CaGa2Al2 (Imm2) by DFT (PBE) -> volume of the unit cell (10 atoms) 210.1 Å³
L12 Pt$_3$Ga by DFT (PBEsol) -> volume of the unit cell (Z = 1) 58.83 Å³
Pb3Hf2NbO9 (P4/mmm) by DFT (PBE) -> volume of the unit cell (Z = 1) 211.5 Å³, volume per atom 14.10 Å³
MgCo$_2$Sn (P4/mmm) by DFT-LDA -> volume of the unit cell 52.96 Å³, number of atoms in the cell 4, volume per atom 13.24 Å³
Sc3SiC (Pm-3m) by HSE06 hybrid DFT -> volume of the unit cell 85.75 Å³, number of formula units Z 1
Cr$_6$CN$_3$ (P1) by r2SCAN meta-GGA -> volume of the unit cell (10 atoms) 97.70 Å³
HfCr5Ga2 (P-4m2) by DFT-LDA -> volume of the unit cell (Z = 1) 100.9 Å³
TaMo$_5$ (P2/m) by DFT (PBEsol) (remark: doubtful: it relaxed to a cell whose proportions differ from the given one's by over 8%) -> volume of the unit cell (6 atoms) 93.94 Å³, volume per atom 15.66 Å³
FeCoPt2 (F-43m) by EAM (force field) -> volume of the unit cell 197.0 Å³, number of formula units Z 4
GeCu$_2$O$_4$ (I-42m) by PET-OMat-S (machine-learned potential) -> volume of the unit cell (Z = 2) 173.3 Å³, volume per atom 12.38 Å³
BiGa$_3$(BO$_3$)$_4$ (R32) by r2SCAN meta-GGA -> volume of the unit cell (hexagonal axes) 586.2 Å³, number of formula units Z 3
TmFe2Co4Sn6 (Immm) by DFT (PBE) -> volume of the unit cell 438.6 Å³, number of formula units Z 2, volume per atom 16.87 Å³
Rh$_4$Cu (I4/m) by DFT (PBEsol) -> volume of the unit cell 131.5 Å³, number of formula units Z 2
Ag$_4$Mg$_2$InGa (P4/mmm) by r2SCAN meta-GGA -> volume of the unit cell (8 atoms) 142.8 Å³
ZrNiCuSi$_2$ (P4/nmm) by r2SCAN meta-GGA -> volume of the unit cell (Z = 2) 139.2 Å³
Y2CoPt3Si4 (P-4m2) by r²SCAN+rVV10 -> volume of the unit cell (10 atoms) 165.2 Å³, volume per atom 16.52 Å³
Ba$_2$YGaTe$_5$ (Cmc2$_1$) by DFT (PBEsol) -> volume of the unit cell (36 atoms) 1232 Å³
orthorhombic MoGe$_2$ by TPSS -> volume of the unit cell 189.5 Å³, number of atoms in the cell 12
MgWPt2 (P4/mmm) by r²SCAN+D3(BJ)-ATM -> volume of the unit cell 61.29 Å³, number of atoms in the cell 4
Ca2PtP (Amm2) by BEEF-vdW -> volume of the unit cell 188.2 Å³, number of formula units Z 2, volume per atom 23.53 Å³
W5TaNi2 (P-4m2) by EAM (force field) -> volume of the unit cell (Z = 1) 125.2 Å³
Rb2NaMoF6 (Fm-3m) by r²SCAN+U -> volume of the unit cell (40 atoms) 639.6 Å³
AgSb$_2$Au (Cmmm) by DFT (PBE) -> volume of the unit cell (Z = 2) 191.0 Å³, volume per atom 23.87 Å³
BeCd$_3$O$_4$ (I-42m) by MS-PBEl -> volume of the unit cell 217.7 Å³, number of formula units Z 2
W5Ta4 (C2/m) by EAM (force field) -> volume of the unit cell 300.7 Å³, number of formula units Z 2, volume per atom 16.70 Å³
Ba$_3$Ir$_2$O$_9$ (R-3c) by r2SCAN meta-GGA -> volume of the unit cell (hexagonal axes, 84 atoms) 1226 Å³
Li$_2$NiAs$_2$ (Cmcm) by DFT (PBE) -> volume of the unit cell (Z = 4) 336.5 Å³
WSSe (R3m) by PBE+D3(BJ) -> volume of the unit cell (hexagonal axes) 166.5 Å³, number of atoms in the cell 9, volume per atom 18.51 Å³
ScAlZrSe$_5$ (P6$_3$mc) by r²SCAN+rVV10 -> volume of the unit cell 385.0 Å³, number of atoms in the cell 16
MgZn$_2$Ge$_3$ (Cmmm) by PBEsol+D3(BJ) -> volume of the unit cell (Z = 2) 199.0 Å³
B2 IrAl by r2SCAN meta-GGA -> volume of the unit cell (2 atoms) 26.98 Å³
KBi$_3$O$_6$ (R3) by r²SCANh -> volume of the unit cell (hexagonal axes, 30 atoms) 504.3 Å³